Calculated properties

ScP [P63/mmc, No. 194] by r2SCAN+rVV10 => ρ_calc 3.32 g/cm³, cohesive energy 5.53 eV/atom, total density of states (TDOS) at EF 0.109 per eV per atom; vs lab value: ScP (Fm-3m): density = 3.28 g/cm³ (X-ray), cohesive energy = 1062 kJ/mol, or 5.503 eV per atom (heats of formation)
Ca3BN3(100) surface [P4/mmm, No. 123], top layer half a plane of Ca2N, then CaBN2 by r²SCAN (remark: The ionisation energy lies outside the usual range, so it may be wrong) => depth of empty surface states below the conduction band minimum 0.51 eV, half the trace of the surface stress tensor (tensile positive) 0.3 N/m